r2SCAN+rVV10 gives Ti2IrSe6 (space group No. 12) an ε1 at 633 nm of 10 and an imaginary part of the dielectric function at 633 nm of 7.8. r2SCAN predicts that TiVGeC (space group No. 164) has a shear modulus of 121 GPa, a Young's modulus (Y) of 298 GPa, a Poisson's ratio (μ) of 0.23, a density of 6.10 g/cm^3, a bulk modulus (K) of 183 GPa and an A^U of 0.17. r2SCAN gives Zr3NbC2N2 (space group No. 166) a density of 7.12 g/cm^3, a signed distance to the hull of all other phases (positive above) of 135 meV/atom, a cohesive energy (E_coh) of 7.32 eV per atom and a N(EF) of 0.27 per eV per atom. r2SCAN+rVV10 gives C2H9N11O8 (space group C2/c) (at 1 GPa) a directionally averaged hole effective mass (harmonic mean) of 4.573 m₀.